First-principles data

* orthorhombic La2Ni4AsPN2 [Amm2]: SevenNet-l3i5 (machine-learned potential) volume of the unit cell 284.9 Å³, number of formula units Z 2
* CuSc2GaO6 [Ibca]: r2SCAN+U volume of the unit cell 875.2 Å³, number of atoms in the cell 80
* orthorhombic SrSnO2 [Pmmn]: r2SCAN+rVV10 volume of the unit cell (Z = 2) 164.1 Å³, volume per atom 20.51 Å³
* GaAl3P3Sb [Pmm2]: GFN1-xTB (tight binding) volume of the unit cell 180.1 Å³, number of atoms in the cell 8
* hexagonal Zr3RhSi3Ge2 [P-62m]: r2SCAN meta-GGA volume of the unit cell 149.9 Å³, number of atoms in the cell 9, volume per atom 16.66 Å³
* rhombohedral C6Ge3Si5 [R3m]: PET-OMAD-S (machine-learned potential) volume of the unit cell (hexagonal axes) 526.5 Å³, number of formula units Z 3, volume per atom 12.53 Å³
* monoclinic Mg2NiH4 [C2/c]: r2SCAN meta-GGA volume of the unit cell 533.1 Å³, number of atoms in the cell 56
* orthorhombic Zn2InPN4 [Pmn2_1]: DFT (PBEsol) volume of the unit cell 183.3 Å³, number of formula units Z 2
* tetragonal Zr3Ni [P4/mmm]: EAM (force field) volume of the unit cell (4 atoms) 77.23 Å³
* cubic AgZnSn [F-43m]: TPSS volume of the unit cell 254.4 Å³, number of formula units Z 4
* D019 Ti3Ga [P63/mmc]: PET-OMat-S (machine-learned potential) volume of the unit cell (8 atoms) 130.9 Å³, volume per atom 16.37 Å³
* trigonal Ge2C [P-3m1]: PET-OMAD-S (machine-learned potential) volume of the unit cell 90.61 Å³, number of atoms in the cell 6
* tetragonal La3NiN3 [P4/mmm]: vdW-DF-C09 volume of the unit cell 120.3 Å³, number of atoms in the cell 7, volume per atom 17.19 Å³
* trigonal Al2WHfN4 [P3m1]: r2SCAN meta-GGA volume of the unit cell (Z = 2) 157.0 Å³
* CdI2-type SnSe2: CHGNet 0.3.0+D3(BJ) (machine-learned potential) volume of the unit cell (Z = 1) 73.74 Å³, volume per atom 24.58 Å³
* rhombohedral SrLaSbTe [R3m]: r2SCAN+rVV10 volume of the unit cell (hexagonal axes, 12 atoms) 434.3 Å³, volume per atom 36.19 Å³
* orthorhombic WRh [Pmma]: PET-OMAD-S (machine-learned potential) volume of the unit cell 57.78 Å³, number of atoms in the cell 4
* tetragonal Na4CdTl3 [P-4m2]: r2SCAN meta-GGA volume of the unit cell 203.9 Å³, number of atoms in the cell 8
* tetragonal Pd8Al [I4/mmm]: r2SCAN meta-GGA volume of the unit cell (Z = 2) 265.7 Å³, volume per atom 14.76 Å³
* La3NbBi5 [P63/mcm]: PET-OMat-S (machine-learned potential) volume of the unit cell 544.2 Å³, number of formula units Z 2
* monoclinic AlHfTaN4 [P2_1/c]: r2SCAN meta-GGA volume of the unit cell (28 atoms) 290.1 Å³
* ZnTiO3 [Pna21]: rigid-ion Morse (force field) (remark: doubtful) volume of the unit cell 199.9 Å³, number of formula units Z 4
* orthorhombic IrGe [Pnma]: SOGGA volume of the unit cell 121.9 Å³, number of atoms in the cell 8
* RhGaS [Pmn21]: DFT (PBEsol) volume of the unit cell (Z = 2) 94.65 Å³